Calculations on substitutional silver on the platinum site (next to 8 Cu and 4 Pt) in monoclinic Pt5PdCu6 in P2/m, #10 (1-in-10 replacement) with DFT (PBEsol) yield a substitution energy of 0.3 eV.
Calculations on rhombohedral MnSc6O12 in R-3, #148 with r²SCAN+U shifted to the HSE06 gap yield an ordinary index no at 589 nm (E ⊥ c) of 3.21 and a n (E ∥ c, λ = 589 nm) of 2.72.
Calculations on YRhPdSn in F-43m with DFT (r2SCAN) yield a number of electrons in occupied 4d states per Y atom of 2.1, a centre of gravity of the occupied Y 4d states with respect to the Fermi energy of -2.94 eV, a number of electrons in occupied 4d states per Rh atom of 8.5, a centre of gravity of the occupied Rh 4d states with respect to the Fermi energy of -2.24 eV, a number of electrons in occupied 4d states per Pd atom of 9.3 and a centre of gravity of the occupied Pd 4d states with respect to the Fermi energy of -3.43 eV.
Calculations on electrons in LaSF in P4/nmm with r²SCAN + SOC yield a Seebeck coefficient (1e+18 cm⁻³ doping, 600 K) of -503 uV/K, a Seebeck coefficient (1e+19 cm⁻³ doping, 600 K) of -307 uV/K and a Seebeck coefficient (1e+20 cm⁻³ doping, 600 K) of -131 uV/K.